Computed values

With r2SCAN, we obtain for HfPN3 (No. 15) (remark: without LO-TO splitting) a maximum zone-center phonon frequency (no LO-TO splitting) of 1108 cm⁻¹.
Calculations on ZnGdCsO3 (No. 63) with r2SCAN yield a mean Bader charge on cesium atoms of 0.84 e, a mean Bader charge on gadolinium atoms of 2.10 e, a mean Bader charge on zinc atoms of 1.15 e and a mean Bader charge on oxygen atoms of -1.36 e.
With r²SCAN+rVV10, we obtain for Pu2Na3Cl8 (No. 12) an absolute value of the spin moment μ_S at the Pu site (SOC included) of 4.92 μ_B and a net spin moment with SOC of 10.73 μB per formula unit.
Calculations on GeO (No. 31) with r²SCAN+rVV10 yield a crystal density of 4.822 g/cm^3, an average nearest-neighbor distance of 1.923 Å, a unit cell dimension a of 2.966 Å, a b-axis length of 4.463 Å, a c-axis lattice parameter of 4.611 Å and a mean Ge-site bond distance (CN = 3) of 1.933 Å.
With r2SCAN, we obtain for NpAuLi2O6 (No. 12) an average volume per atom of 12.6 Å³ per atom.
Calculations on InMgRbBr6 (No. 163) with r²SCAN+rVV10 yield a n(Rb 4p) per atom summed over filled states of 6.0, an occupied Rb 4p band center relative to the valence band maximum of -8.91 eV, a n(In 5s) per atom summed over filled states of 0.9, an occupied In 5s band center relative to the valence band maximum of -5.35 eV, a n(In 5p) per atom summed over filled states of 1.5 and a n(Br 4p) per atom summed over filled states of 5.5.
With r2SCAN, we obtain for Ti2PbO6 (No. 12) a highest polar LO phonon frequency of 809 cm⁻¹.
Calculations on Zr4CN3 (R-3m) (at 6 GPa) with PET-MAD-S 1.6 (machine-learned potential) yield a frequency of the lowest Γ-point optical mode (negative values denote imaginary frequencies) of 121.7 cm⁻¹.